Calculated properties

CaMoN3 (C2/m)
functional: r2SCAN
driving force (−ΔE) for reaction with solid copper: 0.00 eV per Cu atom
first-step mass gain due to Cu uptake: 0.0 %